We ran r²SCAN+rVV10 on NaLaSe4 (space group P4/nbm) and found that its conduction-band density-of-states effective mass is 3.5 m_e, its NC (300 K) is 1.7e+20 per cm³, its energy separation to the next conduction band is 0.15 eV, its mh is 0.54 m_e, its valence band DOS mass is 0.95 m_e and its valence-band effective DOS at 300 K is 2.3e+19 per cm³.
When BaScIrO6 (space group P312) is calculated with r²SCAN, the conduction-band density-of-states effective mass is 14 m_e, the NC (300 K) is 1.4e+21 per cm³, the splitting between the lowest CB and the next like-spin CB is 0.27 eV, the mh is 8.4 m_e, the valence band DOS mass is 8.3 m_e and the valence-band effective DOS at 300 K is 6e+20 per cm³.
When ZrVCl6 (space group P-31c) is calculated with r²SCAN+U+rVV10, the conduction-band density-of-states effective mass is 11 m_e, the NC (300 K) is 8.6e+20 per cm³, the splitting between the lowest CB and the next like-spin CB is 0.04 eV, the mh is 27 m_e, the valence band DOS mass is 28 m_e and the valence-band effective DOS at 300 K is 3.7e+21 per cm³.
We ran r²SCAN+U on grattarolaite (Fe3O3(PO4)) (space group R3m) and found that its conduction-band density-of-states effective mass is 21 m_e, its NC (300 K) is 2.5e+21 per cm³, its splitting between the lowest CB and the next like-spin CB is 0.00 eV, its mh is 2.6 m_e, its valence band DOS mass is 5.2 m_e and its valence-band effective DOS at 300 K is 2.9e+20 per cm³.